DFT results

[mBEEF] Al1 Co2 Cu1 Ga1 Ti1 (space group Amm2) (remark: doubtful: it includes the strain energy of another functional's geometry): energy relative to the Pmm2 ordering with 50% unlike pairs = 4.678 meV/atom